{"formula": "rock-salt NbC", "sg": "#225", "xc": "SevenNet-l3i5 (machine-learned potential)", "unit cell volume [Å³]": 91.46, "number of formula units Z": 4}
{"formula": "Zn3Ag2Nd", "sg": "#191", "xc": "DFT-r2SCAN", "unit cell volume (Z = 1) [Å³]": 111.5}